{"compound": "orthorhombic Ti4CN2", "space_group": "Cmcm, #63", "method": "r²SCAN", "imaginary part of the interband dielectric function at 0.5 eV": 76, "imaginary part of the interband dielectric function at 0.75 eV": 61, "imaginary part of the interband dielectric function at 1 eV": 48, "imaginary part of the interband dielectric function at 1.25 eV": 38, "imaginary part of the interband dielectric function at 1.5 eV": 27, "imaginary part of the interband dielectric function at 2 eV": 19}
{"compound": "cubic Ru3Cr", "space_group": "Pm-3m, #221", "system": "uniaxial strain ∥ [001]: +2.4%", "method": "vdW-DF-cx", "V/N [Å³ per atom]": 13.2}
{"compound": "monoclinic Al2GaP3", "space_group": "Cc, #9", "system": "V_P center, Wyckoff site 4a, x = 0.37, y = 0.42, z = 0.13", "method": "r²SCAN with HSE06 band edges", "remark": "further charges may be stable", "transition level ε(+/3+) measured from the VBM [eV]": 0.38, "transition level ε(+/3+) measured down from the CBM [eV]": 1.91, "transition level ε(0/+) measured from the VBM [eV]": 1.43, "transition level ε(0/+) measured down from the CBM [eV]": 0.86, "transition level ε(−/0) measured from the VBM [eV]": 1.53, "transition level ε(−/0) measured down from the CBM [eV]": 0.76}
{"compound": "rhombohedral TlHgAsSe", "space_group": "R3m, #160", "method": "GGA-PBEsol", "remark": "without LO-TO splitting", "maximum zone-center phonon frequency (no LO-TO splitting) [cm^-1]": 188}
{"compound": "Gd2Si2O7", "space_group": "P21/c", "method": "HSE", "computed smallest direct gap [eV]": 6.57}
{"compound": "monoclinic MoBa3O6", "space_group": "P2_1/c, #14", "system": "electrons in the conduction band", "method": "HSE06 + SOC", "thermopower at 900 K for a doping level of 1e+18 cm⁻³ [uV/K]": -713, "thermopower at 900 K for a doping level of 1e+19 cm⁻³ [uV/K]": -515, "thermopower at 900 K for a doping level of 1e+20 cm⁻³ [uV/K]": -319, "thermopower at 900 K for a doping level of 1e+21 cm⁻³ [uV/K]": -137}
{"compound": "cubic Ir7Cr", "space_group": "Fm-3m, #225", "system": "+3% equibiaxial strain in (111), other strain components zero", "method": "HSE", "magnetic moment [μB per atom]": 0.17}
{"compound": "tetragonal IrCo", "space_group": "I4_1/amd, #141", "system": "double counting: fixed, kelvin: 600", "method": "r²SCAN+DMFT at 600 K with a fixed double counting", "magnetic-ion share of the DMFT DOS at the gap edge where that share is smaller (0 if gapless or if a wide band sets the gap) [%]": 0.00}
{"compound": "cubic PaInBa2O6", "space_group": "Fm-3m, #225", "method": "r²SCAN", "n-type DOS effective mass [m₀]": 43, "Nc at 300 K [cm^-3]": 7e+21, "energy difference between the first and second conduction bands [eV]": 0.71, "mh* [m₀]": 1.2, "hole density-of-states effective mass [m₀]": 11, "effective density of states at the valence band edge at 300 K [cm^-3]": 9.6e+20}
{"compound": "monoclinic ordered CdGeAs0.5P1.5", "space_group": "C2, #5", "system": "uniaxial strain ∥ [100]: -1%", "method": "vdW-DF-cx", "strain energy [meV/atom]": 0.492, "applied uniaxial stress (σ > 0 for tension) [GPa]": -0.658}
{"compound": "Mn2Rh3Ga", "space_group": "Cmmm", "method": "r²SCAN", "maximum sphere-projected spin moment [μ_B]": 3.92}
{"compound": "O3-ScNaO2", "method": "r²SCAN", "splitting of the top two valence bands [eV]": 0.00}
{"compound": "tetragonal Sn2Ir2Ca", "space_group": "P4/nmm, #129", "method": "GGA-PBEsol", "density of states within about 0.2 eV of the Fermi energy [states/eV per atom]": 0.453}
{"compound": "tetragonal Pt2ScSi2", "space_group": "I4/mmm, #139", "method": "HSE", "computed band-gap energy [eV]": 0.00}
{"compound": "Sc2HfZr2", "space_group": "Cmcm", "method": "r²SCAN", "bulk modulus [GPa]": 75}
{"compound": "orthorhombic Ir5RuV2", "space_group": "Amm2, #38", "method": "r²SCAN", "reflectivity for light of wavelength 450 nm [%]": 71, "reflectivity for light of wavelength 550 nm [%]": 66, "reflectivity for light of wavelength 633 nm [%]": 64, "reflectivity for light of wavelength 650 nm [%]": 63}
{"compound": "monoclinic Hf3Rb4S14", "space_group": "C2/c, #15", "method": "a photodiode's simulation (drift-diffusion, with HSE06's gap and AMSET on r²SCAN's bands)", "bandwidth (BW) as a photodiode [GHz]": 0.72, "product of 3 dB bandwidth and QE [GHz]": 0.72, "saturation photocurrent per unit area [A/cm²]": 54.9, "QE at 266 nm [%]": 100}
{"compound": "Gd5Fe2B6", "space_group": "R-3m", "method": "r²SCAN", "slope of ln(magnetic moment) vs. ln(volume)": 0.11, "bulk modulus [GPa]": 71.9}
{"compound": "ZnBeTe2", "space_group": "Pmc21", "system": "at 600 K", "method": "r²SCAN+rVV10", "third- to second-order force ratio F3/F2 in percent at classical thermal displacements": 27, "Γ_4ph as a percentage of Γ_total for heat-carrying phonons": 18, "off-diagonal contribution to lattice thermal conductivity in percent": 1}
{"compound": "rhombohedral In3Te4", "space_group": "R-3m, #166", "method": "rVV10", "density of states within about 0.4 eV of the Fermi energy [states/eV per atom]": 0.313}
{"compound": "I-AuBr", "space_group": "I4_1/amd, #141", "method": "r²SCAN+rVV10", "E_hull [meV/atom]": 34, "cohesive energy [eV atom⁻¹]": 2.73, "density ρ [g/cc]": 8.34, "formation energy per atom including spin-orbit coupling [eV atom⁻¹]": -0.047, "experiment": "AuBr (phase not stated): cohesive energy = 122.3 kcal/mol (298 K), formation enthalpy = -3.34 kcal/mol, or -0.0724 eV/atom (298.15 K); AuBr (tetragonal): density = 8.2 g/cm³ (298 K)"}
{"compound": "Pd4Te", "space_group": "Fdd2", "method": "r²SCAN", "ΔEf [eV atom⁻¹]": -0.19}
{"compound": "tetragonal GaRuHfSc", "space_group": "P4mm, #99", "method": "r²SCAN", "minimum Hf–Ru interatomic distance [Å]": 2.76, "minimum Sc–Ru interatomic distance [Å]": 2.82, "minimum Sc–Ga interatomic distance [Å]": 2.88}
{"compound": "monoclinic HfCu2Se3", "space_group": "C2/m, #12", "method": "r²SCAN", "electron Fröhlich coupling constant": 0.776, "polaron binding energy E_pol (electron) [meV]": 17, "effective mass of the electron polaron [m₀]": 0.96, "average ħω_LO [meV]": 21}
{"compound": "CaAu6Sn2", "space_group": "P4/mmm", "method": "r²SCAN", "minimum Au–Sn interatomic distance [Å]": 2.70, "dNN(Au–Au) [Å]": 2.89, "minimum Ca–Au interatomic distance [Å]": 3.58}
{"compound": "orthorhombic ZrCuCsTeS2", "space_group": "Cmcm, #63", "method": "r²SCAN+rVV10", "density of states at the Fermi level with spin-orbit coupling [per eV per atom]": 0.05}
{"compound": "orthorhombic RhW", "space_group": "Pmma, #51", "system": "+2.4% biaxial strain parallel to (010)", "method": "HSE", "computed band-gap energy [eV]": 0.00, "experiment": "unstrained RhW (phase not stated): band gap = 0 eV (a metal, no gap)"}
{"compound": "rhombohedral Lu4Sr3O9", "space_group": "R32, #155", "method": "r²SCAN", "electron effective mass m* [m₀]": 0.50}
{"compound": "SnSi5N8", "space_group": "I-4", "method": "GGA-PBEsol", "remark": "without LO-TO splitting", "maximum zone-center phonon frequency (no LO-TO splitting) [cm^-1]": 977}
{"compound": "tetragonal Ga8RuSc2", "space_group": "P4/mmm, #123", "method": "r²SCAN", "unscreened plasma frequency [eV]": 4.63, "rms Fermi velocity ⟨v_F²⟩^(1/2) [×10⁵ m/s]": 6.89, "resistivity–mean free path product (ρλ) [×10⁻¹⁶ Ω m²]": 16.8, "lowest Drude plasma frequency [eV]": 4.16, "highest plasma frequency ωp in any direction [eV]": 4.84, "resistivity–mean free path product along the best axis [×10⁻¹⁶ Ω m²]": 15.4}
{"compound": "rock salt HfC", "space_group": "Fm-3m, #225", "method": "r²SCAN", "ΔEf [eV atom⁻¹]": -1.09, "experiment": "formation enthalpy = -209.6 kJ/mol, or -1.086 eV/atom"}
{"compound": "CaMgPt2Al2", "space_group": "P-3m1", "method": "r²SCAN", "elastic modulus c11 [GPa]": 185, "elastic modulus c12 [GPa]": 77.3, "elastic modulus c13 [GPa]": 52.3, "elastic modulus c33 [GPa]": 73.9, "elastic modulus c44 [GPa]": 31.7, "elastic modulus c14 [GPa]": 2.9}